DFT results

crystal  space group  method  result
SrP3  C2/m  r2SCAN  B0 51 GPa
NaTlZrCl6  P-31c  r2SCAN+rVV10  closest Zr–Cl contact distance 2.48 angstrom; closest Na–Cl contact distance 2.76 angstrom; closest Tl–Cl contact distance 3.14 angstrom
CaCuVO4  Cmcm  HSE06  calculated band gap Eg 2.46 eV
SbAs  R3m  r2SCAN+rVV10  lightness (L*) 84; a* 1; CIELAB b* -6; C* (CIELAB color) 6